First-principles data

Ba2Hf3O8 [C2/m] / PBEsol / ΔHf: -3.46 eV atom⁻¹
Ru₄WZrSc₂ [R3̄m, rhombohedral] / LDA / ΔHf: -0.50 eV atom⁻¹
Ag₂Pd₅Hf [I4/mmm, tetragonal] / r²SCAN / ΔHf: -0.49 eV atom⁻¹
Os₃TiZr₃Si₂ [P6̄2m, hexagonal] / r²SCAN / ΔHf: -0.77 eV atom⁻¹
NiPtPdTe₆ [P312, trigonal] / MS-B86bl (remark: doubtful: it includes the strain energy of another functional's geometry) / ΔHf: -0.37 eV atom⁻¹
AlGaIrCa [C2/m, monoclinic] / PBEsol / ΔHf: -0.64 eV atom⁻¹
Co₄DyB [P6/mmm, hexagonal] / r²SCAN / ΔHf: -0.23 eV atom⁻¹
AuSnSb [Pmn21] / r2SCAN+rVV10 / ΔHf: -0.10 eV atom⁻¹
GaFeNb₄ [P4/mcc, tetragonal] / r²SCAN / ΔHf: -0.12 eV atom⁻¹
MoGaB4 [P6/mmm] / WC (remark: doubtful: it includes the strain energy of another functional's geometry) / ΔHf: -0.01 eV atom⁻¹
MgAuZn3 [P21/m] / r²SCAN / ΔHf: -0.21 eV atom⁻¹
WZrS₄ [Cm, monoclinic] / r2SCAN+D3(BJ) / ΔHf: -1.21 eV atom⁻¹
Ba2SrCu3O6 [P4/mmm] / r2SCAN+U / ΔHf: -1.89 eV atom⁻¹
In₄IrEu [Cmcm, orthorhombic] / r²SCAN / ΔHf: -0.49 eV atom⁻¹
Sc₀.₉In₀.₁NbO₄ [P2/c, monoclinic], random solid solution / r²SCAN / ΔHf: -3.27 eV atom⁻¹
CeCsSiS₄ [Pnma, orthorhombic] / r2SCAN+rVV10 / ΔHf: -1.69 eV atom⁻¹
MgPb2I6 [C2/m] / r2SCAN+rVV10 / ΔHf: -1.15 eV atom⁻¹
Cu₂MgCaAs₂ [P3̄m1, trigonal] / HSE06 (remark: doubtful: it includes the strain energy of another functional's geometry) / ΔHf: -0.70 eV atom⁻¹
LaAsO₃ [P2₁/m, monoclinic] / HSE06 / ΔHf: -2.53 eV atom⁻¹
Pd3Al [I4/mmm] / r²SCAN / ΔHf: -0.62 eV atom⁻¹
Sr₆N₂Te₃ [R3̄c, rhombohedral] / r2SCAN+rVV10 / ΔHf: -1.52 eV atom⁻¹
Sn₂Zn [I4/mcm, tetragonal] / r2SCAN+rVV10 / ΔHf: 0.15 eV atom⁻¹
Li2CN2 [R-3m] / PBEsol / ΔHf: -0.71 eV atom⁻¹
Sn₃Fe₂ZnCu₆S₁₂ [I4̄, tetragonal] / r²SCAN / ΔHf: -0.51 eV atom⁻¹
Co₃La₂Ge [R3̄m, rhombohedral] / r²SCAN / ΔHf: -0.13 eV atom⁻¹
Pa₂K₃RbSe₆ [C2/m, monoclinic] / r2SCAN+rVV10 / ΔHf: -1.61 eV atom⁻¹
RbPSe₃ [P3₁21, trigonal] / r2SCAN+rVV10 / ΔHf: -0.65 eV atom⁻¹
CuIn2AsSe2 [I-4m2] / r2SCAN+rVV10 / ΔHf: -0.47 eV atom⁻¹
Al₂Pd₅ZrY₂ [P4/mbm, tetragonal] / r²SCAN / ΔHf: -0.83 eV atom⁻¹
Co₅NiSe₁₂ [C2/m, monoclinic] / r2SCAN+rVV10 / ΔHf: -0.31 eV atom⁻¹
BaLaV2O6 [P2] / r2SCAN+U / ΔHf: -3.09 eV atom⁻¹
HoMnO3 [P63cm] / optB88-vdW / ΔHf: -2.96 eV atom⁻¹